crystal & space group & theory & minimum direct energy gap less the fundamental gap with the dielectric-dependent hybrid DD-r²SCANH [eV] \\
\hline
monoclinic Bi2O5Se & Cc & DD-r²SCANH with spin-orbit coupling & 0.13 \\
rhombohedral HgBiAgI6 & R3 & DD-r²SCANH with spin-orbit coupling & 0.13 \\
trigonal BaZnO2 (barium zincate) & P3_121 & DD-r²SCANH with spin-orbit coupling & 0.02 \\
triclinic NaF6B & P-1 & DD-r²SCANH & 0.06 \\
triclinic Cu8B24S13 & P1 & DD-r²SCANH with spin-orbit coupling & 0.16 \\
tetragonal LaTeCl & P4/nmm & DD-r²SCANH with spin-orbit coupling & 0.00 \\
orthorhombic GaTeCl & Pnnm & DD-r²SCANH with spin-orbit coupling & 0.08 \\
tetragonal ZnBaAsF & P4/nmm & DD-r²SCANH with spin-orbit coupling & 0.00 \\
tetragonal BaBr2·2H2O & P4/nmm & DD-r²SCANH with spin-orbit coupling & 0.01 \\
rhombohedral TaLa2NaO6 & R3 & DD-r²SCANH with spin-orbit coupling & 0.00 \\
rhombohedral Ag3K3P2 & R-3m & DD-r²SCANH with spin-orbit coupling & 0.00 \\
monoclinic VNbBaO6 & Pc & DD-r²SCANH with spin-orbit coupling & 0.07 \\
monoclinic Cs2HI3Cl2 & C2/m & DD-r²SCANH with spin-orbit coupling & 0.11 \\
Cs2GeF6 & Fm-3m & DD-r²SCANH with spin-orbit coupling & 0.04 \\
monoclinic LiBF4 (lithium tetrafluoroborate) & Cc & DD-r²SCANH & 0.00 \\
trigonal Zn2RaP2 & P-3m1 & DD-r²SCANH with spin-orbit coupling & 0.19 \\
orthorhombic SrSi6N8 & Imm2 & DD-r²SCANH with spin-orbit coupling & 0.42 \\
trigonal PbLi2S2 & P-3m1 & DD-r²SCANH with spin-orbit coupling & 0.00 \\